Computed values

Crystal, Symmetry, Method, Remark, Result
Cs1 O6 Os1 Ru1, #74, HSE06, -, theoretical smallest direct gap 0.47 eV
Hf2Ir2Sn, P4/mbm, r2SCAN, -, theoretical electronic band gap E_g with SOC included 0.00 eV
Li1 O6 Ru1 Sr3, #167, r2SCAN, -, formation enthalpy -2.46 eV atom⁻¹
Hf2 S4 Se2 Zr1, #156, vdW-DF-cx, -, theoretical minimum direct energy gap 1.175 eV
Ba2NiRuTe6, P21/m, r2SCAN, -, largest atomic magnetic moment 0.77 μB; magnetization 0.00 T; absolute value of the spin polarization at E_F 0.00 %; energy change from FM to the most stable non-FM ordering -7 meV per magnetic atom
Rh2 Sc1 Si3, #139, r2SCAN, -, interband imaginary permittivity ε″ at 3 eV 12; interband imaginary permittivity ε″ at 5 eV 9.4
Ca2 Fe1 Mg1 O12 Si4, #5, r2SCAN+U, has imaginary modes, softest phonon mode frequency (negative if unstable) -198 1/cm; frequency of the highest phonon mode 1150 1/cm; highest Γ-point LO phonon wavenumber 1125 1/cm
As1 Nb1 Ni1, #62, r2SCAN + spin-orbit coupling, "The undoped crystal's own electrons and holes change the coefficient by 10 μV/K or more up to 10²¹ per cm³ at 300 K, up to 10²¹ at 600 K and up to 10²¹ at 900 K, and the second set's often at heavier doping and lower temperature too. Those values, of which some even have their sign reversed, hang on the overlap, and on giving electrons and holes the same relaxation time. r2SCAN can close a real gap. HSE06 gives these bands no gap", ratio of a-axis electrical conductivity to relaxation time at room temperature without doping 78 ×10¹⁸ per Ω m s; ratio of a-axis electrical conductivity to relaxation time at 600 K without doping 96 ×10¹⁸ per Ω m s; ratio of a-axis electrical conductivity to relaxation time at 900 K without doping 120 ×10¹⁸ per Ω m s; intrinsic electrical conductivity in the b direction divided by the relaxation time at room temperature 70 ×10¹⁸ per Ω m s; intrinsic electrical conductivity in the b direction divided by the relaxation time at 600 K 84 ×10¹⁸ per Ω m s; intrinsic electrical conductivity in the b direction divided by the relaxation time at 900 K 99 ×10¹⁸ per Ω m s